| Formula | Space group | Method | E<sub>hull</sub> [meV atom⁻¹] | E<sub>coh</sub> [eV/atom] | Density of states at the Fermi level [per eV per atom] | Sommerfeld constant without mass enhancement [mJ/(mol K²)] | ρ<sub>calc</sub> [g/cm^3] |
|---|---|---|---|---|---|---|---|
| Nb<sub>2</sub>Cr<sub>3</sub>Fe | R-3m | r2SCAN | 133 | 4.54 | 0.75 | 10.62 | 8.00 |